Computed values

| compound | symmetry | functional | remark | formation energy [eV/atom] |
|---|---|---|---|---|
| Na3BiAs6Se12 | P-3 | DFT (LDA) | doubtful: it includes the strain energy of another functional's geometry | -0.28 |
| Ca<sub>2</sub>O<sub>10</sub>P<sub>2</sub>U | C2/m | DFT (PBEsol) | - | -2.83 |
| Ba(AsF6)2 | Pm-3m | DFT (r2SCAN) | - | -2.68 |
| AlY<sub>2</sub> | P6<sub>3</sub>/mmc | DFT (r2SCAN) | - | -0.32 |
| C<sub>3</sub>Nb<sub>2</sub>Ta<sub>2</sub>Ti<sub>2</sub> | C2/m | PET-MAD-S 1.6 (machine-learned potential) | doubtful: it relaxed to a cell whose proportions differ from the given one's by over 8% | -0.73 |
| IrMo<sub>3</sub>Ta<sub>6</sub> | P2<sub>1</sub>/m | DFT (r2SCAN) | - | -0.29 |
| Sr2PaScAs4 | P2/m | r2SCAN+rVV10 | - | -1.44 |
| Fe<sub>3</sub>Pd<sub>2</sub>Pt | P4/mmm | DFT (r2SCAN) | - | -0.19 |